When Co1 Mn1 Ni1 Zr1 in F-43m, No. 216 is calculated with r2SCAN, the magnetic moment is 1.5 μB/atom.
When perovskite manganese metatitanate is calculated with PBEsol+DMFT at 600 K, the magnetic ions' share of the states at the poorer edge of the gap by DMFT, taken as 0 if there is no gap or a wide band sets it is 1 % and the mean lasting moment of the Mn atoms by DMFT is 4.8 μB.
When δ-tantalum oxide nitride is calculated with r2SCAN+rVV10, the density is 8.99 g/cm³, the energy above competing phases is 106 meV/atom and the cohesive energy is 7.47 eV/atom.
When ThCr2Si2-type YIr2Si2 is calculated with r2SCAN, the density is 10.73 g/cm³, the cohesive energy is 6.72 eV/atom and the states at Fermi level is 0.35 per eV per atom.